First-principles data

We ran r²SCAN with the coupling to phonons on N1 O3 Sc4 (Pm-3m) and found that its linear specific heat coefficient at the r2SCAN level is 9.68 mJ/(mol K²).